First-principles data

When SnGe (P3m1) (+0.75% biaxial strain in the (11-20) plane) is calculated with revTPSS, the volume is 29.2 Å³/atom.